Simulation summary

Calculations on GaCu<sub>2</sub>BSe<sub>4</sub> (I-4) with HSE06 with spin-orbit coupling where it matters, at 300 K yield a density of states effective mass of holes calculated with the HSE06 hybrid functional of 0.78 m0.
Calculations on ordered PbTe<sub>0.5</sub>S<sub>0.5</sub> (R-3m) with HSE06 with spin-orbit coupling where it matters, at 300 K yield a density of states effective mass of holes calculated with the HSE06 hybrid functional of 0.08 m0.
Calculations on AlCa<sub>3</sub>As<sub>3</sub> (Pnma) with HSE06 with spin-orbit coupling where it matters, at 300 K yield a density of states effective mass of holes calculated with the HSE06 hybrid functional of 0.52 m0.
With HSE06 with spin-orbit coupling where it matters, at 300 K, we obtain for ZrNb<sub>2</sub>WO<sub>20</sub>As<sub>4</sub> (Pm) a density of states effective mass of holes calculated with the HSE06 hybrid functional of 3.87 m0.
Calculations on NaCa2Lu2AsSe2S2 (C2/m) (carriers: holes) with HSE06 with spin-orbit coupling where it matters, at 300 K yield a density of states effective mass of holes calculated with the HSE06 hybrid functional of 0.74 m0.
Calculations on Ga<sub>7</sub>BN<sub>8</sub> (Cm) with HSE yield a density of states effective mass of holes calculated with the HSE06 hybrid functional of 2.18 m0, a p-type Fermi surface complexity factor calculated with the HSE06 hybrid functional of 1.5, a hole mass m<sub>h</sub> along the lowest-mass direction with the HSE06 hybrid functional of 1.41 m0, a HSE06-calculated hole mass m<sub>h</sub> along the highest-mass direction of 2.22 m0, a smallest HSE06-calculated vertical energy distance from the hole band to the next band near the VB edge of 0.01 eV and an assured HSE06 complexity factor for holes of 1.5.
Calculations on chalcopyrite BeSiAs2 (I-42d) with HSE06 with spin-orbit coupling where it matters, at 300 K yield a density of states effective mass of holes calculated with the HSE06 hybrid functional of 0.60 m0.
With HSE06 with spin-orbit coupling where it matters, at 300 K, we obtain for defect chalcopyrite zinc gallium selenide a density of states effective mass of holes calculated with the HSE06 hybrid functional of 1.03 m0.